DFT results

r²SCAN+rVV10 run on Cu(IO3)2·2H2O [P2_1/c, No. 14] finished: unit cell volume (30 atoms) = 337.5 Å³
DFT-r2SCAN run on Ga2Ti2O7 [C2/m] finished: unit-cell volume = 521.4 Å³, number of atoms in the cell = 44